Computed values

- rhombohedral Ga₂Mg₂O₃ (space group #166): r²SCAN net magnetic moment 0.00 μB per formula unit
- orthorhombic SnMn₄Cs₂Te₃ (space group #38): r2SCAN+rVV10 net magnetic moment 0.00 μB per formula unit